Computed values

cesium lithium hafnium fluoride CsLiHfF6 (P-31c); r²SCAN; energy above hull: 33 meV/atom; cohesive energy: 5.23 eV/atom; density: 4.31 g/cm³; formation energy with spin-orbit coupling: -3.681 eV/atom
indium chromium fluoride InCrF4 (C2/c); r²SCAN+U; energy above hull: 0.0 meV/atom; density: 4.70 g/cm³
strontium ruthenium fluoride SrRuF6 (P-1); r²SCAN; energy above hull: 0.0 meV/atom; cohesive energy: 4.54 eV/atom; density: 4.89 g/cm³
Sr3CoTaO7 (Aea2); r²SCAN+U; energy above hull: 26 meV/atom; density: 6.30 g/cm³; formation energy with spin-orbit coupling: -2.889 eV/atom
α-Cs3Sb2Cl9 (P-3m1); r²SCAN+rVV10; energy above hull: 0.0 meV/atom; cohesive energy: 3.13 eV/atom; density: 3.55 g/cm³; formation energy with spin-orbit coupling: -1.711 eV/atom
dysprosium protactinium molybdenum oxide DyPaMoO6 (P42nm); r²SCAN (remark: 4f levels left out); energy above hull: 198 meV/atom; density: 7.78 g/cm³; net moment without 4f moments: 2 μB per formula unit
CaLaMnNbO6 (Pc); r²SCAN+U; energy above hull: 50 meV/atom; density: 5.09 g/cm³
Fr2RbSbBr6 (Fm-3m); r²SCAN+rVV10; energy above hull: 55 meV/atom; density: 4.47 g/cm³; formation energy with spin-orbit coupling: -1.465 eV/atom